{"compound": "Ni4Pt7", "space_group": "P-1", "system": "(112) surface", "method": "r²SCAN", "adsorption energy of H2O by r2SCAN [eV]": -0.67, "adsorption energy of NH3 by r2SCAN [eV]": -1.09, "adsorption energy of H2O less that of NH3 by r2SCAN [eV]": 0.42}
{"compound": "Mo2GaC MAX phase", "space_group": "P63/mmc", "system": "(10-10) surface", "method": "r²SCAN", "adsorption energy of H2O by r2SCAN [eV]": -0.68, "adsorption energy of NH3 by r2SCAN [eV]": -1.08, "adsorption energy of H2O less that of NH3 by r2SCAN [eV]": 0.40}